non-crystalline 37.4Bi2O3-47.3TiO2-15.3Nb2O5 (mol%) was studied in r2SCAN+rVV10 (remark: a learned potential made the glass), where its harmonic heat capacity (100 K) equals 0.158 J/(g K), its harmonic heat capacity (150 K) equals 0.224 J/(g K), its harmonic heat capacity (200 K) equals 0.274 J/(g K), its harmonic heat capacity (250 K) equals 0.311 J/(g K), its harmonic heat capacity (300 K) equals 0.337 J/(g K) and its harmonic heat capacity (400 K) equals 0.371 J/(g K).